compound & space group & method & spin splitting of the valence band [meV] & linear spin-splitting coefficient for holes [eV Å] & energy separation of the spin-split conduction bands [meV] & spin-splitting strength α in the conduction band [eV Å] \\
\hline
Au$_{2}$PtF$_{8}$ & P$\bar{1}$, #2 & r²SCAN + spin-orbit coupling & 0.00 & 0.00 & 0.00 & 0.00 \\